YbHfRh2 (P4/mmm) by DFT (r2SCAN) -> spectral extent of optical hyperbolicity 0.00 eV, interband ε2 averaged over 800–2500 nm 40
orthorhombic PdGa2Al (Cmcm) by DFT (r2SCAN) -> spectral extent of optical hyperbolicity 0.00 eV, interband ε2 averaged over 800–2500 nm 39
tetragonal BaRuAgP (P4/nmm) by DFT (r2SCAN) -> spectral extent of optical hyperbolicity 0.00 eV, interband ε2 averaged over 800–2500 nm 23
tetragonal Cu4AgZn8 (I4/mmm) by DFT (r2SCAN) -> spectral extent of optical hyperbolicity 0.00 eV, interband ε2 averaged over 800–2500 nm 57